Task: estimate the r2SCAN meta-GGA result for V6PtSn [Pm-3].
Answer: states at Fermi level with spin-orbit coupling 1.01 per eV per atom

Q: What does r2SCAN+rVV10 give for NiAl2Se4 [R-3m]?
A: The hole mass (in the ab plane) is 2.3 m_e and the hole mass (along c) is 12 m_e.

Q: What does r2SCAN meta-GGA give for Ir2 Os1 Zr5 [Amm2]?
A: The energy of formation is -0.7 eV per atom.

Task: estimate the r2SCAN meta-GGA result for Ca6 Pd5 Sn1 [Immm].
Answer: shear modulus 15.1 GPa, Young's modulus 41.8 GPa, Poisson ratio 0.38, density 5.47 g/cm³, hydrostatic bulk modulus 57.2 GPa and universal anisotropy index 4.5

Task: estimate the r2SCAN+U result for double perovskite Tb2NiMnO6.
Answer: mean Bader basin volume (Tb) 13.1 Å³, mean Bader basin volume (Ni) 8.2 Å³, mean Bader basin volume (Mn) 6.5 Å³ and mean Bader basin volume (O) 11.3 Å³

Q: What does r2SCAN meta-GGA give for a-Fe0.6Co0.24B0.16 (remark: a learned potential made the glass; some cells are partly ordered)?
A: The density is 7.69 g/cm³.

Q: What does HSE06 hybrid DFT give for Cl2 Li5 S4 Sb1 [Amm2]?
A: The calculated least direct gap is 3.39 eV, the calculated band gap with spin-orbit coupling is 3.31 eV and the calculated least direct gap with spin-orbit coupling is 3.39 eV.

Task: estimate the r2SCAN meta-GGA result for As4 Hf1 Ni2 Pd2 Ti1 Zr1 [Pm].
Answer: calculated band gap with spin-orbit coupling 0.00 eV